Simulation summary

## orthorhombic Al₉Ag₂Ba₃ in Immm
DFT (r2SCAN) results
remark: metallic, and in good metals electrons carry most of the heat
ratio of bulk to shear moduli (K/G): 1.46
longitudinal sound velocity: 4.73 km s⁻¹
transverse sound velocity: 2.83 km s⁻¹
Debye velocity: 3.13 km s⁻¹
θ_Debye: 325 K
minimum lattice thermal conductivity: 0.70 W/(m·K)

## orthorhombic AlLi₃As₂ in Ibam
DFT (r2SCAN) results
ratio of bulk to shear moduli (K/G): 1.95
longitudinal sound velocity: 4.43 km s⁻¹
transverse sound velocity: 2.44 km s⁻¹
Debye velocity: 2.72 km s⁻¹
θ_Debye: 310 K
minimum lattice thermal conductivity: 0.76 W/(m·K)

## rhombohedral Y₃Ca₅Se₈ in R3̄m
r2SCAN+rVV10 results
remark: metallic, and in good metals electrons carry most of the heat
ratio of bulk to shear moduli (K/G): 1.53
longitudinal sound velocity: 5.13 km s⁻¹
transverse sound velocity: 3.03 km s⁻¹
Debye velocity: 3.36 km s⁻¹
θ_Debye: 344 K
minimum lattice thermal conductivity: 0.74 W/(m·K)

## Hf4FeP in P4/mcc
DFT (r2SCAN) results
remark: metallic, and in good metals electrons carry most of the heat
ratio of bulk to shear moduli (K/G): 2.42
longitudinal sound velocity: 4.17 km s⁻¹
transverse sound velocity: 2.15 km s⁻¹
Debye velocity: 2.41 km s⁻¹
θ_Debye: 273 K
minimum lattice thermal conductivity: 0.68 W/(m·K)

## monoclinic Y₆AsTe₃S₂ in C2/m
r2SCAN+rVV10 results
remark: metallic, and in good metals electrons carry most of the heat
ratio of bulk to shear moduli (K/G): 1.69
longitudinal sound velocity: 4.94 km s⁻¹
transverse sound velocity: 2.85 km s⁻¹
Debye velocity: 3.16 km s⁻¹
θ_Debye: 320 K
minimum lattice thermal conductivity: 0.68 W/(m·K)

## ZnS in P3m1
DFT (r2SCAN) results
ratio of bulk to shear moduli (K/G): 2.20
longitudinal sound velocity: 5.52 km s⁻¹
transverse sound velocity: 2.93 km s⁻¹
Debye velocity: 3.28 km s⁻¹
θ_Debye: 362 K
minimum lattice thermal conductivity: 0.87 W/(m·K)
observed: ZnS (sphalerite, F-43m): transverse speed of sound 2.56 km/s (mean value for mineral), Debye temperature 310 K; ZnS (β, F-43m): longitudinal speed of sound 5.51 km/s

## tetragonal Pd₁₄CrMg in P4/mmm
DFT (r2SCAN) results
remark: metallic, and in good metals electrons carry most of the heat
ratio of bulk to shear moduli (K/G): 3.32
longitudinal sound velocity: 4.66 km s⁻¹
transverse sound velocity: 2.16 km s⁻¹
Debye velocity: 2.43 km s⁻¹
θ_Debye: 294 K
minimum lattice thermal conductivity: 0.83 W/(m·K)

## orthorhombic BiSrO₂Br in Cmcm
DFT (r2SCAN) results
ratio of bulk to shear moduli (K/G): 1.93
longitudinal sound velocity: 3.38 km s⁻¹
transverse sound velocity: 1.87 km s⁻¹
Debye velocity: 2.08 km s⁻¹
θ_Debye: 224 K
minimum lattice thermal conductivity: 0.52 W/(m·K)

## monoclinic NiSr₃C₄ in C2/m
DFT (r2SCAN) results
remark: metallic, and in good metals electrons carry most of the heat
ratio of bulk to shear moduli (K/G): 2.40
longitudinal sound velocity: 4.57 km s⁻¹
transverse sound velocity: 2.37 km s⁻¹
Debye velocity: 2.65 km s⁻¹
θ_Debye: 301 K
minimum lattice thermal conductivity: 0.75 W/(m·K)

## tetragonal Sn₄PtCo in P4/mmm
DFT (r2SCAN) results
remark: metallic, and in good metals electrons carry most of the heat
ratio of bulk to shear moduli (K/G): 2.70
longitudinal sound velocity: 4.06 km s⁻¹
transverse sound velocity: 2.02 km s⁻¹
Debye velocity: 2.27 km s⁻¹
θ_Debye: 245 K
minimum lattice thermal conductivity: 0.59 W/(m·K)

## tetragonal Ni₄La₂As₃P in P4̄m2
DFT (r2SCAN) results
remark: metallic, and in good metals electrons carry most of the heat
ratio of bulk to shear moduli (K/G): 2.05
longitudinal sound velocity: 5.21 km s⁻¹
transverse sound velocity: 2.83 km s⁻¹
Debye velocity: 3.16 km s⁻¹
θ_Debye: 368 K
minimum lattice thermal conductivity: 0.93 W/(m·K)

## monoclinic Mo₃WV₃ in P2₁/m
DFT (r2SCAN) results
remark: metallic, and in good metals electrons carry most of the heat
ratio of bulk to shear moduli (K/G): 2.81
longitudinal sound velocity: 5.99 km s⁻¹
transverse sound velocity: 2.94 km s⁻¹
Debye velocity: 3.30 km s⁻¹
θ_Debye: 402 K
minimum lattice thermal conductivity: 1.1 W/(m·K)

## triclinic V₂Se₃ in P1̄
DFT (r2SCAN) results
remark: metallic, and in good metals electrons carry most of the heat
ratio of bulk to shear moduli (K/G): 1.58
longitudinal sound velocity: 4.73 km s⁻¹
transverse sound velocity: 2.77 km s⁻¹
Debye velocity: 3.07 km s⁻¹
θ_Debye: 335 K
minimum lattice thermal conductivity: 0.77 W/(m·K)

## orthorhombic In₂Pt₃Si in Cmcm
DFT (r2SCAN) results
remark: metallic, and in good metals electrons carry most of the heat
ratio of bulk to shear moduli (K/G): 2.94
longitudinal sound velocity: 4.19 km s⁻¹
transverse sound velocity: 2.03 km s⁻¹
Debye velocity: 2.28 km s⁻¹
θ_Debye: 257 K
minimum lattice thermal conductivity: 0.66 W/(m·K)

## MoPd6In in P4/mmm
DFT (r2SCAN) results
remark: metallic, and in good metals electrons carry most of the heat
ratio of bulk to shear moduli (K/G): 2.41
longitudinal sound velocity: 5.00 km s⁻¹
transverse sound velocity: 2.58 km s⁻¹
Debye velocity: 2.89 km s⁻¹
θ_Debye: 346 K
minimum lattice thermal conductivity: 0.91 W/(m·K)

## trigonal RhNaSe₂ in P3̄m1
DFT (r2SCAN) results
ratio of bulk to shear moduli (K/G): 1.83
longitudinal sound velocity: 4.31 km s⁻¹
transverse sound velocity: 2.42 km s⁻¹
Debye velocity: 2.70 km s⁻¹
θ_Debye: 294 K
minimum lattice thermal conductivity: 0.68 W/(m·K)

## YScAuZn in F-43m
DFT (r2SCAN) results
remark: metallic, and in good metals electrons carry most of the heat
ratio of bulk to shear moduli (K/G): 2.71
longitudinal sound velocity: 4.10 km s⁻¹
transverse sound velocity: 2.04 km s⁻¹
Debye velocity: 2.29 km s⁻¹
θ_Debye: 247 K
minimum lattice thermal conductivity: 0.60 W/(m·K)

## orthorhombic AgMg₄La in Pmma
DFT (r2SCAN) results
remark: metallic, and in good metals electrons carry most of the heat
ratio of bulk to shear moduli (K/G): 1.97
longitudinal sound velocity: 4.46 km s⁻¹
transverse sound velocity: 2.45 km s⁻¹
Debye velocity: 2.73 km s⁻¹
θ_Debye: 279 K
minimum lattice thermal conductivity: 0.61 W/(m·K)

## orthorhombic Zn₃CoCa in Cmcm
DFT (r2SCAN) results
remark: metallic, and in good metals electrons carry most of the heat
ratio of bulk to shear moduli (K/G): 2.56
longitudinal sound velocity: 4.27 km s⁻¹
transverse sound velocity: 2.16 km s⁻¹
Debye velocity: 2.43 km s⁻¹
θ_Debye: 281 K
minimum lattice thermal conductivity: 0.72 W/(m·K)

## monoclinic Sr₂Na₃SbO₆ in C2/m
DFT (r2SCAN) results
ratio of bulk to shear moduli (K/G): 1.81
longitudinal sound velocity: 5.13 km s⁻¹
transverse sound velocity: 2.90 km s⁻¹
Debye velocity: 3.22 km s⁻¹
θ_Debye: 393 K
minimum lattice thermal conductivity: 1.0 W/(m·K)

## trigonal SrBa₂Te₃ in P3̄m1
r2SCAN+rVV10 results
ratio of bulk to shear moduli (K/G): 1.70
longitudinal sound velocity: 3.46 km s⁻¹
transverse sound velocity: 1.99 km s⁻¹
Debye velocity: 2.21 km s⁻¹
θ_Debye: 191 K
minimum lattice thermal conductivity: 0.35 W/(m·K)

## orthorhombic Cu₄Dy₃Si₄ in Immm
DFT (r2SCAN) results
remark: metallic, and in good metals electrons carry most of the heat
ratio of bulk to shear moduli (K/G): 1.39
longitudinal sound velocity: 5.42 km s⁻¹
transverse sound velocity: 3.28 km s⁻¹
Debye velocity: 3.63 km s⁻¹
θ_Debye: 423 K
minimum lattice thermal conductivity: 1.0 W/(m·K)

## orthorhombic AlY₄Se₂ in Cmcm
r2SCAN+rVV10 results
remark: metallic, and in good metals electrons carry most of the heat
ratio of bulk to shear moduli (K/G): 2.19
longitudinal sound velocity: 4.80 km s⁻¹
transverse sound velocity: 2.56 km s⁻¹
Debye velocity: 2.86 km s⁻¹
θ_Debye: 286 K
minimum lattice thermal conductivity: 0.63 W/(m·K)

## monoclinic AlAg₂Mg₂ in C2/c
DFT (r2SCAN) results
remark: metallic, and in good metals electrons carry most of the heat
ratio of bulk to shear moduli (K/G): 1.89
longitudinal sound velocity: 4.37 km s⁻¹
transverse sound velocity: 2.44 km s⁻¹
Debye velocity: 2.71 km s⁻¹
θ_Debye: 308 K
minimum lattice thermal conductivity: 0.75 W/(m·K)